Simulation summary

Formula & Space group & Theory & Result \\
\hline
Y$_{2}$Co$_{3}$IrP$_{4}$ (yttrium cobalt iridium phosphide) & P-4m2, no. 115 & r²SCAN & electron occupation of the 3p subshell per phosphorus atom 3.6; phosphorus 3p band centre (filled states only, Fermi level at zero) -5.05 eV \\
V$_{6}$Mo$_{5}$Ge (vanadium molybdenum germanide) & Immm, no. 71 & r²SCAN & electron occupation of the 4p subshell per germanium atom 3.1; germanium 4p band centre (filled states only, Fermi level at zero) -3.94 eV \\
C$_{12}$H$_{11}$NO$_{7}$ & P-1, no. 2 & r2SCAN+rVV10 & electron occupation of the 2p subshell per nitrogen atom 1.9; occupied N 2p band centre relative to the VBM -7.40 eV \\
NbSe$_{2}$ (niobium selenide) & P6$_{3}$/mmc, no. 194 & r2SCAN+rVV10 & electron occupation of the 4d subshell per niobium atom 4.1; electron occupation of the 4p subshell per selenium atom 4.3; selenium 4p band centre (filled states only, Fermi level at zero) -3.24 eV \\
LiGeTaO$_{5}$ & C2/c, no. 15 & r²SCAN & electron occupation of the 4s subshell per germanium atom 0.5; occupied Ge 4s band centre relative to the VBM -7.17 eV; electron occupation of the 4p subshell per germanium atom 0.9; occupied Ge 4p band centre relative to the VBM -4.02 eV; electron occupation of the 5d subshell per tantalum atom 2.3; occupied Ta 5d band centre relative to the VBM -3.66 eV \\
RbNa2BS3 & Pmmn & r2SCAN+rVV10 & electron occupation of the 4p subshell per rubidium atom 6.0; occupied Rb 4p band centre relative to the VBM -10.83 eV; electron occupation of the 2p subshell per boron atom 2.3; electron occupation of the 3p subshell per sulfur atom 4.9; occupied S 3p band centre relative to the VBM -2.11 eV \\
Y4RhBr5 & C2/m & r2SCAN+rVV10 & electron occupation of the 4d subshell per yttrium atom 1.8; yttrium 4d band centre (filled states only, Fermi level at zero) -2.92 eV; electron occupation of the 4d subshell per rhodium atom 8.3; rhodium 4d band centre (filled states only, Fermi level at zero) -3.12 eV; electron occupation of the 4p subshell per bromine atom 5.4; bromine 4p band centre (filled states only, Fermi level at zero) -5.65 eV \\
LaYAu4 & C2/m & r²SCAN & electron occupation of the 5d subshell per gold atom 9.6; gold 5d band centre (filled states only, Fermi level at zero) -4.81 eV \\
ScNbSnC (scandium niobium tin carbide) & P-6m2, no. 187 & r²SCAN & electron occupation of the 3d subshell per scandium atom 1.9; scandium 3d band centre (filled states only, Fermi level at zero) -2.65 eV; electron occupation of the 4d subshell per niobium atom 4.1; niobium 4d band centre (filled states only, Fermi level at zero) -3.22 eV; electron occupation of the 5s subshell per tin atom 1.4; tin 5s band centre (filled states only, Fermi level at zero) -7.77 eV \\
CuNi$_{2}$S$_{3}$ (copper nickel sulfide) & Fdd2, no. 43 & r²SCAN & electron occupation of the 3d subshell per copper atom 9.6; copper 3d band centre (filled states only, Fermi level at zero) -2.65 eV; electron occupation of the 3d subshell per nickel atom 8.6; nickel 3d band centre (filled states only, Fermi level at zero) -2.53 eV; electron occupation of the 3p subshell per sulfur atom 4.7; sulfur 3p band centre (filled states only, Fermi level at zero) -4.21 eV \\
RbFeNpN3 & P-1 & r²SCAN & electron occupation of the 4p subshell per rubidium atom 6.0; occupied Rb 4p band centre relative to the VBM -12.13 eV; electron occupation of the 3d subshell per iron atom 6.2; occupied Fe 3d band centre relative to the VBM -3.66 eV; electron occupation of the 6d subshell per neptunium atom 1.8; occupied Np 6d band centre relative to the VBM -3.75 eV \\
Nb$_{14}$WGe (niobium tungsten germanide) & Cmmm, no. 65 & r²SCAN & electron occupation of the 4d subshell per niobium atom 4.2; niobium 4d band centre (filled states only, Fermi level at zero) -1.75 eV; electron occupation of the 5d subshell per tungsten atom 4.9; tungsten 5d band centre (filled states only, Fermi level at zero) -2.04 eV; electron occupation of the 4s subshell per germanium atom 1.3; germanium 4s band centre (filled states only, Fermi level at zero) -9.42 eV \\